First-principles data

PET-OMATPES (a learned potential that was trained on r²SCAN), at its own relaxed structure and not DFT's predicts that orthorhombic Pd₂Ga [Pnma] has a unit-cell volume of 175.9 Å³ and a number of atoms in the cell of 12. HSE06+D3(BJ) predicts that monoclinic CuBrCl [P2/m] (remark: doubtful) has a unit-cell volume (Z = 2) of 137.5 Å³. PBEsol predicts that tetragonal CsAgCl₂ [P4/nmm] has a unit-cell volume (Z = 2) of 240.0 Å³. PET-OMAD-S (machine-learned potential) gives In3La [Pm-3m] a unit-cell volume (Z = 1) of 103.9 Å³. PBE predicts that tetragonal Sc₂Cu [I4/mmm] has a unit-cell volume (6 atoms) of 120.4 Å³. r²SCAN+D3(BJ) predicts that trigonal Zr₂SnS₅Se [P3m1] has a unit-cell volume of 209.1 Å³, a number of atoms in the cell of 9 and a volume per atom of 23.23 Å³. MACE-MPA-0 (machine-learned potential) predicts that orthorhombic AgGaSe₂ (silver gallium selenide) [Pmn2₁] has a unit-cell volume of 211.0 Å³ and a number of formula units Z of 2. HSE06 predicts that orthorhombic Nb₂Ru [Fmmm] has a unit-cell volume (12 atoms) of 195.9 Å³ and a volume per atom of 16.33 Å³. r2SCAN gives hexagonal ScNi₆Ge₄ [P6̄m2] a unit-cell volume (Z = 1) of 143.4 Å³. MS1 gives NbPt2Al [Fm-3m] a unit-cell volume of 251.9 Å³ and a number of formula units Z of 4. HSE06+D3 gives trigonal SrBiTe₂Br [P3m1] a unit-cell volume of 171.8 Å³, a number of formula units Z of 1 and a volume per atom of 34.36 Å³. PET-MAD-S 1.6 (machine-learned potential) predicts that orthorhombic FrNiH [Cmcm] has a unit-cell volume (12 atoms) of 295.4 Å³ and a volume per atom of 24.62 Å³. PBEsol+D3 gives monoclinic NaSr₂LaS₄ [P2/m] a unit-cell volume of 202.0 Å³ and a number of atoms in the cell of 8. LDA gives SiSn [P63mc] a unit-cell volume of 104.7 Å³ and a number of atoms in the cell of 4. r2SCAN predicts that RhCu26 [Fm-3m] has a unit-cell volume of 1247 Å³ and a number of formula units Z of 4. PBEsol gives ZrFeNiSi2 [I-4m2] a unit-cell volume (Z = 2) of 133.3 Å³. BEEF-vdW predicts that trigonal GeSi₆C [P3m1] has a unit-cell volume (8 atoms) of 145.6 Å³. PBEsol gives Pd4GeSi [P-6m2] a unit-cell volume of 85.40 Å³, a number of formula units Z of 1 and a volume per atom of 14.23 Å³. MACE-MPA-0 (machine-learned potential) gives trigonal In₃PAs₂ [P3m1] a unit-cell volume (6 atoms) of 171.8 Å³ and a volume per atom of 28.63 Å³. WC gives SiO2 [Ama2] a unit-cell volume of 371.0 Å³, a number of atoms in the cell of 24 and a volume per atom of 15.46 Å³. r²SCAN+rVV10 predicts that rhombohedral Y₃H₂Te₃ [R3̄m] has a unit-cell volume (hexagonal axes) of 525.6 Å³ and a number of formula units Z of 3. PBEsol gives Zn5S3Se2 [I-4m2] a unit-cell volume of 408.5 Å³ and a number of formula units Z of 2. PET-MAD-S 1.6 (machine-learned potential) predicts that orthorhombic ScSi₂ (scandium disilicide) [Cmcm] has a unit-cell volume of 203.9 Å³ and a number of formula units Z of 4. PET-OMat-S (machine-learned potential) predicts that tetragonal Ti₃FeIr₂ [P4/mmm] has a unit-cell volume (Z = 1) of 86.36 Å³.